Computed values

At the r²SCAN level, double perovskite ReLuSr2O6 shows a magnetic moment of 0.00 μB per formula unit.